Calculated properties

Sc2Ru5GeSi2 (P4/mbm) by DFT-r2SCAN => mean interband ε″ (800–2500 nm) 13
Sc2Zr2BiSb (I4mm) by DFT-r2SCAN => mean interband ε″ (800–2500 nm) 29
MgZrRh2 (P4/mmm) by DFT-r2SCAN => mean interband ε″ (800–2500 nm) 41
NbNiCu (Immm) by DFT-r2SCAN => mean interband ε″ (800–2500 nm) 32